{"compound": "H2Pb2SOI2", "space_group": "Cm, no. 8", "method": "optPBE-vdW", "remark": "doubtful: the cell and its end members may not have kept one structure", "energy relative to the composition-weighted average of HPbOI and HPbSI in their C2/m forms [meV atom⁻¹]": 38.80}